{"compound": "Au1 In5 S8", "space_group": "No. 216", "system": "197Au Mössbauer parameters", "method": "r2SCAN", "quadrupole splitting (Au) [mm/s]": 0.00}
{"compound": "Bi2 Mo1 Ti4", "space_group": "No. 140", "method": "r2SCAN", "states at Fermi level with spin-orbit coupling [per eV per atom]": 0.53}
{"compound": "MgCd3Te4", "space_group": "P-43m", "system": "Al on Mg's site, in the growth that favours it most", "method": "r2SCAN+rVV10 with HSE06 band edges", "formation energy with Fermi level at valence band top (charge +1) [eV]": -1.10, "formation energy with Fermi level at valence band top (charge 0) [eV]": 0.88, "formation energy with Fermi level at valence band top (charge -1) [eV]": 3.62}
{"compound": "Ta3MoSeS7", "space_group": "R3m", "method": "r2SCAN+rVV10", "remark": "metallic, and in good metals electrons carry most of the heat", "bulk over shear modulus": 1.62, "longitudinal sound speed [km/s]": 3.85, "transverse sound speed [km/s]": 2.24, "mean sound speed [km/s]": 2.49, "Debye temperature [K]": 275, "minimum lattice thermal conductivity [W/(m K)]": 0.64}
{"compound": "Ba2 Nb1 O6 U1", "space_group": "No. 12", "method": "r2SCAN+U", "plasma frequency [eV]": 1.86, "rms Fermi velocity [×10⁵ m/s]": 2.83, "resistivity times mean free path [×10⁻¹⁶ Ω m²]": 41.9, "lowest plasma frequency [eV]": 1.27, "highest plasma frequency [eV]": 2.13, "resistivity times mean free path along best axis [×10⁻¹⁶ Ω m²]": 31.4}
{"compound": "N6 O1 P4", "space_group": "No. 58", "system": "N self-interstitial, in equilibrium with the phases into which the crystal would decompose", "method": "r2SCAN with HSE06 band edges", "formation energy with Fermi level at valence band top (charge +1) [eV]": 2.61, "formation energy with Fermi level at valence band top (charge 0) [eV]": 4.17, "formation energy with Fermi level at valence band top (charge -1) [eV]": 7.32}
{"compound": "B1 Ga2 Mn2 Y2", "space_group": "No. 12", "method": "r2SCAN", "mean distance from the B site to its 2 nearest neighbours [Å]": 1.981}
{"compound": "marcasite-type ruthenium ditelluride", "method": "r2SCAN", "static dielectric constant": 24}
{"compound": "monoclinic copper niobate", "space_group": "No. 14", "method": "HSE06, on the structure from r2SCAN+U, of the electrons alone, at long wavelengths", "refractive index": 2.230, "birefringence": 0.169}
{"compound": "In3 Ni2 Sc4 Si1", "space_group": "No. 6", "method": "r2SCAN", "volume [Å³/atom]": 19}
{"compound": "Bi4MnS7", "space_group": "C2/m", "method": "r2SCAN+rVV10", "highest phonon frequency [cm-1]": 311, "highest longitudinal phonon frequency at gamma [cm-1]": 308}
{"compound": "Mg1 Pb3 Se4", "space_group": "No. 65", "method": "r2SCAN+rVV10", "density [g/cm³]": 7.42, "energy above competing phases [meV/atom]": 51, "cohesive energy [eV/atom]": 3.56}
{"compound": "magnesium cyanamide (MgCN₂)", "space_group": "No. 166", "system": "Mg vacancy", "method": "r2SCAN with HSE06 band edges", "remark": "further charges may be stable", "transition level above valence band (-1/-2) [eV]": 1.69, "transition level below conduction band (-1/-2) [eV]": 3.40}
{"compound": "C₂H₇NaO₄S₂", "space_group": "No. 33", "method": "r2SCAN+rVV10", "electrons per atom (filled shells, H 1s)": 0.6, "band centre from the valence band top (filled shells, H 1s) [eV]": -5.58, "electrons per atom (filled shells, C 2p)": 3.1, "band centre from the valence band top (filled shells, C 2p) [eV]": -5.00, "electrons per atom (filled shells, O 2p)": 4.9, "band centre from the valence band top (filled shells, O 2p) [eV]": -3.34}
{"compound": "rhombohedral PdCoO₂(01-15)/rhombohedral InSe(0001)", "method": "r2SCAN+rVV10", "remark": "this method failed a lab check: work of separation", "work of separation [J/m²]": 1.06}
{"compound": "CaCoIn5", "space_group": "P4/mmm", "method": "r2SCAN", "net magnetic moment [μB/atom]": 0.0}
{"compound": "high-temperature clinoenstatite (MgSiO3)", "space_group": "C2/c", "method": "HSE06, without spin-orbit coupling", "calculated band gap in the photodiode [eV]": 6.58}
{"compound": "Co5 Ir2", "space_group": "No. 12", "method": "r2SCAN", "formation energy [eV/atom]": 0.0}
{"compound": "H2 Li2 Te1", "space_group": "No. 71", "method": "r2SCAN", "volume [Å³/atom]": 15}
{"compound": "P-62m TaN(11-20) on P4/nmm NdOBr(001), fit 2", "method": "r2SCAN+rVV10", "shortest distance across [Å]": 3.18}
{"compound": "Zr2SeS3", "space_group": "C2/m", "method": "HSE06", "calculated layer band gap [eV]": 1.66}
{"compound": "half-Heusler GdNiBi", "method": "r2SCAN", "mean phonon frequency (Gd) [cm-1]": 113, "mean phonon frequency (Ni) [cm-1]": 142, "mean phonon frequency (Bi) [cm-1]": 98}
{"compound": "Au1 Ca3 Pd1", "space_group": "No. 14", "method": "r2SCAN", "resistivity times mean free path along worst axis [×10⁻¹⁶ Ω m²]": 36.8}
{"compound": "C₁₂H₁₃NO₃", "space_group": "No. 4", "method": "r2SCAN+rVV10", "energy above hull [meV/atom]": 158, "cohesive energy [eV/atom]": 4.97, "density [g/cm³]": 1.44}
{"compound": "Mn1 Nb1 Ta1", "space_group": "No. 107", "method": "r2SCAN", "interband ε2 (0.5 eV)": 44, "interband ε2 (0.75 eV)": 36, "interband ε2 (1 eV)": 25, "interband ε2 (1.25 eV)": 28, "interband ε2 (1.5 eV)": 34, "interband ε2 (2 eV)": 39}
{"compound": "Lu3Al", "space_group": "Pm-3m", "method": "r2SCAN", "remark": "without LO-TO splitting", "highest zone-center phonon frequency [cm-1]": 194}
{"compound": "(100) F5 S1 V1 Zn1 surface", "space_group": "No. 2", "system": "a half layer of F termination above a half layer of F, a half layer of V, a half layer of F, F, a half layer of F and S", "method": "r2SCAN", "surface energy [J/m2]": 0.3}
{"compound": "O8 Sn1 Ti3", "space_group": "No. 71", "system": "mobile holes (h⁺)", "method": "HSE06 + SOC", "Seebeck coefficient at 900 K (doping 1e+18 per cm³) [μV/K]": 716, "Seebeck coefficient at 900 K (doping 1e+19 per cm³) [μV/K]": 518, "Seebeck coefficient at 900 K (doping 1e+20 per cm³) [μV/K]": 321, "Seebeck coefficient at 900 K (doping 1e+21 per cm³) [μV/K]": 143}
{"compound": "P4/nmm TaMoN(001) on Fm-3m TiC(100)", "method": "r2SCAN+rVV10", "work of separation [J/m²]": 4.40, "shortest distance across [Å]": 2.16, "contact potential [eV]": -1.78}
{"compound": "Ce3 O8 Pu1", "space_group": "No. 166", "method": "r2SCAN+U", "net magnetic moment [μB/atom]": 0.3}
{"compound": "Al1 B1 Ga2 N4", "space_group": "No. 111", "system": "-0.75% biaxial strain in the (001) plane", "method": "MS2", "energy relative to the unstrained cell [meV/atom]": 1.306, "mean in-plane stress, positive in tension [GPa]": -2.712}
{"compound": "rhombohedral Ga₇Te₁₀(01-12)/trigonal AlAsO₄(10-12), lattice match 2", "method": "r2SCAN+rVV10", "shortest distance across [Å]": 1.78}